beryllonite (sodium beryllium phosphate) [P2_1/c, monoclinic] / DFT-LDA / unit cell volume: 861.8 Å³ / number of atoms in the cell: 84
Ni4Pd5Cu [P4/mmm] / DFT-LDA / conventional cell volume (10 atoms): 122.7 Å³
Sr2YSbO6 [R-3] / r²SCAN / volume of the conventional unit cell (hexagonal axes, 30 atoms): 423.0 Å³ / volume per atom: 14.10 Å³
MgVO$_3$ [Pnma, orthorhombic] / r²SCAN+U / volume of the conventional unit cell: 190.6 Å³ / number of formula units Z: 4
Sc$_2$ZrN$_2$S$_2$ [P$\bar{6}$m2, hexagonal] / PET-OMAD-S (machine-learned potential) / cell volume V: 115.7 Å³ / number of atoms in the cell: 7
CsAg$_2$As [P4/nmm, tetragonal] / r²SCAN+rVV10 / unit cell volume (Z = 2): 245.0 Å³
NiAs-type NiS / GGA-PBE / volume of the unit cell (Z = 2): 53.53 Å³
AgLiMnS$_2$ [I$\bar{4}$m2, tetragonal] / PET-OMat-S (machine-learned potential) (remark: not the ground state) / unit cell volume: 184.9 Å³ / number of formula units Z: 2
La$_2$Pd$_2$Cu [C2/m, monoclinic] / GGA-PBEsol / unit cell volume: 441.0 Å³ / number of atoms in the cell: 20
RuPtNi2Si4 [Pm] / r²SCAN / unit cell volume: 105.3 Å³ / number of formula units Z: 1
Be$_2$CdZn$_2$Te$_5$ [R3m, rhombohedral] / r²SCAN / unit cell volume (hexagonal axes, 30 atoms): 822.3 Å³
KRhF$_6$ [R$\bar{3}$, rhombohedral] / r²SCAN / conventional cell volume (hexagonal axes, Z = 3): 343.8 Å³
Al$_2$C [P$\bar{3}$m1, trigonal] / r²SCAN / unit cell volume: 36.73 Å³ / number of formula units Z: 1 / volume per atom: 12.24 Å³
Ba$_2$SnO$_4$ [P2$_1$/m, monoclinic] / HSE / cell volume: 286.8 Å³ / number of formula units Z: 2
Tb$_2$SeS [R3m, rhombohedral] / r²SCAN / conventional cell volume (hexagonal axes): 274.1 Å³ / number of atoms in the cell: 12
CaZnAg4 [F-43m] / DFT-LDA / cell volume V: 443.1 Å³ / number of atoms in the cell: 24 / volume per atom: 18.46 Å³
CsRbGa$_2$TaO$_5$(AsO$_4$) [P2$_1$, monoclinic] / r²SCAN / unit-cell volume: 481.2 Å³ / number of formula units Z: 2
BiInO$_2$ [P6$_3$/mmc, hexagonal] / r²SCAN / unit cell volume: 134.1 Å³ / number of formula units Z: 2
AsTeSe [C2/m] / HSE06+D3 / unit-cell volume: 310.6 Å³ / number of formula units Z: 4
WO$_3$ [Pbcm, orthorhombic] / GGA-PBEsol / unit cell volume: 222.5 Å³ / number of atoms in the cell: 16
TaPd$_3$H [I4mm, tetragonal] / r²SCAN / conventional cell volume (Z = 2): 127.1 Å³ / volume per atom: 12.71 Å³
YZrCu$_2$ [Fm$\bar{3}$m, cubic] / SevenNet-l3i5 (machine-learned potential) / cell volume: 305.5 Å³ / number of formula units Z: 4 / volume per atom: 19.09 Å³
C40 TiSi2 [P6222] / DFT-LDA / unit cell volume (Z = 3): 122.4 Å³ / volume per atom: 13.60 Å³
SrPtZn [P$\bar{6}$2m, hexagonal] / DFT-LDA / volume of the unit cell (Z = 3): 184.6 Å³